r²SCAN run on Mg₅Ir₂AgIn₂ (P4/mbm) finished: N(EF) = 0.28 per eV per atom
r²SCAN run on MgAg2Ga6 (P6/mmm) finished: ε″ (interband, 3 eV) = 6.9, ε″ (interband, 5 eV) = 2.8
r²SCAN+U run on weberite-type Ag₂MgCrF₇ (Imma) finished: elastic stiffness C44 = 33.6 GPa, elastic stiffness C55 = 28.7 GPa, elastic stiffness C66 = 27.8 GPa
HSE run on La₂ReO₅ (I4/m) (remark: without LO-TO splitting) finished: top zone-centre optical mode = 791 cm^-1
r²SCAN with HSE06 band edges run on HgBeSe₂ (Pna2₁), Hg monovacancy (V_Hg), in the growth environment that most promotes this defect (remark: further charges may be stable) finished: E_form at the VBM (q = +2) = 1.09 eV, E_form at the VBM (q = 0) = 1.73 eV, E_form at the VBM (q = -1) = 2.14 eV, E_form at the VBM (q = -2) = 2.82 eV
r²SCAN run on MgZrRuIr (F-43m) finished: mean Bader basin volume V_Bader of Mg = 5.0 Å3, mean Bader basin volume V_Bader of Zr = 12.4 Å3, mean Bader basin volume V_Bader of Ru = 21.5 Å3, mean Bader basin volume V_Bader of Ir = 25.5 Å3
r²SCAN+U run on Cs₂CuO₂ (Immm) finished: strongest IR peak position = 753 cm^-1, IR intensity of the strongest mode = 417 km/mol per formula unit, total IR intensity per unit volume = 7.48 km/mol per Å³, ratio of strongest-line to total infrared intensity (I_max/I_tot) = 43 %, ω_max(Γ) without LO-TO splitting = 753 cm^-1
r²SCAN run on Ti6Rh5Pt (Immm) finished: cell volume per atom = 14.8 Å³ per atom
HSE run on Zn₂ScAsO₆ (C2/c) finished: calculated bandgap energy = 4.19 eV
r²SCAN run on Li₃LuSb₂ (P3̄m1) finished: convex hull distance ΔE_hull = 0.0 meV/atom, cohesive energy per atom = 3.27 eV per atom, crystallographic density Dx = 5.89 g cm⁻³, SOC-corrected formation energy = -0.905 eV per atom
HSE run on Cs₃LaNd₂Se₆ (C2/m) (remark: 4f levels left out) finished: calculated bandgap energy = 2.68 eV
r²SCAN+rVV10 run on Sr₂Sc₃Bi₄ (P2₁/c) finished: Sc-projected spin moment magnitude from a calculation with spin-orbit coupling = 0.24 μB, net spin moment with SOC = 1.06 μB per formula unit